{"formula": "Y4As2Se3", "sg": "Cmcm, orthorhombic", "xc": "r2SCAN+rVV10", "unit-cell volume [Å³]": 921.6, "number of formula units Z": 4}
{"formula": "CsCl-type YMg", "xc": "BLYP", "unit-cell volume [Å³]": 55.88, "number of formula units Z": 1, "volume per atom [Å³]": 27.94}
{"formula": "BaCuP", "sg": "I41md", "xc": "DFT-r2SCAN", "unit-cell volume [Å³]": 278.0, "number of formula units Z": 4}
{"formula": "Cs2Bi2ZrO6", "sg": "R-3, rhombohedral", "xc": "DFT-r2SCAN", "unit-cell volume (hexagonal axes) [Å³]": 687.7, "number of formula units Z": 3, "volume per atom [Å³]": 20.84}
{"formula": "CdZnO2", "sg": "P21", "xc": "DFT-r2SCAN", "unit-cell volume (8 atoms) [Å³]": 100.1, "volume per atom [Å³]": 12.51}
{"formula": "KEuHfNbO6", "sg": "P42/mmc", "xc": "DFT-PBEsol", "unit-cell volume (Z = 2) [Å³]": 264.6}
{"formula": "Y2Mn3FeGe4", "sg": "C222, orthorhombic", "xc": "SevenNet-0 (machine-learned potential)", "unit-cell volume (Z = 2) [Å³]": 336.7}
{"formula": "Hg2MgBe2Se3Te2", "sg": "Cm, monoclinic", "xc": "DFT-r2SCAN", "unit-cell volume (Z = 2) [Å³]": 513.4}
{"formula": "In3Ga4BAs8", "sg": "P3m1, trigonal", "xc": "GFN1-xTB (tight binding)", "unit-cell volume [Å³]": 372.3, "number of formula units Z": 1}
{"formula": "RbKCu2C4", "sg": "P-4m2, tetragonal", "xc": "DFT-r2SCAN", "unit-cell volume [Å³]": 189.0, "number of formula units Z": 1, "volume per atom [Å³]": 23.63}
{"formula": "TiHfSb", "sg": "I4/mmm, tetragonal", "xc": "DFT-HSE06", "unit-cell volume [Å³]": 247.0, "number of atoms in the cell": 12, "volume per atom [Å³]": 20.58}
{"formula": "TiZnIn2", "sg": "P4/mmm, tetragonal", "xc": "rMS-RPBEl", "unit-cell volume (Z = 1) [Å³]": 74.45}